DFT results

Within r2SCAN meta-GGA, CaGa6Mg in Pmm2 is found to have a dip position in the reflection spectrum of 580 nm and a reflectivity at the bottom of the spectral dip of 67 %.
AuMg3Rh in Cmcm was studied in r2SCAN meta-GGA, where its dip position in the reflection spectrum equals 570 nm and its reflectivity at the bottom of the spectral dip equals 52 %.
Within r2SCAN meta-GGA, RuSn2Y in Cmcm is found to have a dip position in the reflection spectrum of 570 nm and a reflectivity at the bottom of the spectral dip of 45 %.
AuRuY2 in Fm-3m was studied in r2SCAN meta-GGA, where its dip position in the reflection spectrum equals 420 nm and its reflectivity at the bottom of the spectral dip equals 42 %.
Within r2SCAN meta-GGA, Y2Zn17 in R-3m is found to have a dip position in the reflection spectrum of 610 nm and a reflectivity at the bottom of the spectral dip of 58 %.
Within r2SCAN meta-GGA, Na3Pd3In2 in P-62m is found to have a dip position in the reflection spectrum of 660 nm and a reflectivity at the bottom of the spectral dip of 47 %.
F2O2PdRaSr in I4mm was studied in r2SCAN meta-GGA, where its dip position in the reflection spectrum equals 670 nm and its reflectivity at the bottom of the spectral dip equals 9 %.
Ni9TaTi2 in P4/mmm was studied in r2SCAN meta-GGA, where its dip position in the reflection spectrum equals 530 nm and its reflectivity at the bottom of the spectral dip equals 61 %.
Within r²SCAN+rVV10, TlLa5Te4 in I4/m is found to have a dip position in the reflection spectrum of 480 nm and a reflectivity at the bottom of the spectral dip of 19 %.
ScNiB4 in Pbam was studied in r2SCAN meta-GGA, where its dip position in the reflection spectrum equals 510 nm and its reflectivity at the bottom of the spectral dip equals 38 %.
CaSe5Y4 in R-3m was studied in r2SCAN meta-GGA, where its dip position in the reflection spectrum equals 420 nm and its reflectivity at the bottom of the spectral dip equals 6 %.
Within r2SCAN meta-GGA, MoP2V in P-3m1 is found to have a dip position in the reflection spectrum of 460 nm and a reflectivity at the bottom of the spectral dip of 47 %.